compound	symmetry	method	remark	result
Cu1 I1 N1	C2/m	DFT-r2SCAN	-	volume of the unit cell (12 atoms) 346.1 Å³
Li2CaI4	C2/m	PET-OMat-S (machine-learned potential)	-	conventional cell volume 530.8 Å³; number of formula units Z 2
SrV2O5	Pmmn	DFT-HSE06	-	volume of the conventional unit cell 215.8 Å³; number of atoms in the cell 16; volume per atom 13.49 Å³
high-temperature GeS₂	-	RPBE	it relaxed far from the starting structure	unit cell volume 1776 Å³; number of atoms in the cell 48; volume per atom 37.01 Å³